* SrCuBiAs [No. 129]: r2SCAN+rVV10 absolute value of eQV_zz/h at the copper nucleus 1.05 MHz, highest-frequency Cu NQR line 0.524 MHz, electric field gradient Vzz at Bi -78.0 ×10²¹ V/m², EFG asymmetry parameter η at the Bi site 0.00, absolute value of eQV_zz/h at the bismuth nucleus 796 MHz, highest-frequency Bi NQR line 133 MHz
* Ti3S4Se2 [No. 156]: r2SCAN+D3(BJ) minimum optical phonon frequency ω_min at the Γ point (imaginary modes negative) 28.33 cm-1
* CrV2O5 [No. 9]: r2SCAN+U C44 104 GPa, C55 93.9 GPa, C66 97.1 GPa, C15 37.7 GPa, C25 4.5 GPa, C35 -13.1 GPa
* Sr2CaSe3 [No. 164]: r2SCAN+rVV10 strontium phonon band centre 120 cm-1, calcium phonon band centre 168 cm-1, selenium phonon band centre 126 cm-1
* SrCa2Rh [No. 62]: r2SCAN meta-GGA average atomic basin volume of strontium from Bader analysis 25.8 Å^3, average atomic basin volume of calcium from Bader analysis 21.4 Å^3, average atomic basin volume of rhodium from Bader analysis 57.7 Å^3
* AsS [No. 60]: r2SCAN+D4 sliding barrier ΔE_slide 4.79 meV Å⁻²
* Ba7Nb3O15 [No. 1]: r2SCAN shifted to the HSE06 gap theoretical absorption onset relative to the band gap 0.11 eV, direct absorption edge (α = 10 μm⁻¹) 5.85 eV, direct-transition absorption coefficient α(589 nm) 0.00 per μm, photovoltaic efficiency limit of a 0.5 μm film from direct optical transitions 13.8 %
* In4Se3 [Pnnm]: r2SCAN+rVV10 shifted to the HSE06 gap theoretical absorption onset relative to the band gap 0.03 eV, direct absorption edge (α = 10 μm⁻¹) 1.77 eV, direct-transition absorption coefficient α(589 nm) 22 per μm, photovoltaic efficiency limit of a 0.5 μm film from direct optical transitions 17.3 %
* SrTiN2 [No. 129], interstitial N: r2SCAN with HSE06 band edges ZPL energy for electron capture by the +1 charge state 1.14 eV, lattice relaxation energy for electron capture by the +1 charge state 0.59 eV, mean energy of the phonons coupled to electron capture by a center of charge +1 121 meV, Huang–Rhys factor (lower bound) for electron capture in the +1 charge state 4.9, classical barrier for nonradiative electron capture in the +1 charge state 0.12 eV
* CaLaPtZn [Amm2]: r2SCAN meta-GGA R(450 nm) 44 %, R(550 nm) 49 %, R(633 nm) 64 %, R(650 nm) 66 %
* LaNiIn [No. 189]: r2SCAN meta-GGA electronic density of states at the Fermi level N(EF) 0.94 per eV per atom
* K2CdF4 [Pbam]: r2SCAN meta-GGA convex hull distance ΔE_hull 0.0 meV/atom, cohesive energy of the solid 3.67 eV per atom, crystallographic density Dx 3.68 g/cc
* TiMoB4 [No. 71]: r2SCAN meta-GGA imaginary dielectric function ε2 (interband only) at 3 eV 8.5, imaginary dielectric function ε2 (interband only) at 5 eV 9.3
* Sc4Co7Ge [P-3m1], (0001) surface: r2SCAN meta-GGA surface energy γ 1.70 J/m²
* BaSrSc2S6 [No. 8]: GGA-PBEsol direction-averaged hole mass mh (harmonic mean) 0.910 mₑ, Voigt–Reuss–Hill shear modulus 18.87 GPa, Young's modulus (Voigt–Reuss–Hill average) 48.38 GPa, polycrystalline Poisson's ratio ν (Hill average) 0.282, polycrystalline longitudinal sound velocity 4.258 km/s
* inverse spinel NiAl2O4 [No. 74]: r2SCAN+U dω_max/dP 4.5 cm-1/GPa, mode gamma of the highest-energy phonon 1.19, lowest mode Grüneisen parameter γi, excluding modes below 50 cm-1 -0.02, bulk modulus 207 GPa